First-principles data

La5Sn3 (P6_3/mcm, No. 193), (0001) face, terminated by a half-occupied layer of La, with La3Sn3 beneath / DFT (r2SCAN) / displacement of surface lanthanum atoms away from the middle of the slab -0.20 Å
C12H8FeN10 (C2/m, No. 12), (20-1) face, H-terminated, with H (out of NH), C, C (out of CH), H, a half-occupied layer of C, C, H (out of CH), N, N, N (out of NH), 2 C, 2 N and Fe beneath / r2SCAN+rVV10 / displacement of surface hydrogen atoms away from the middle of the slab -0.03 Å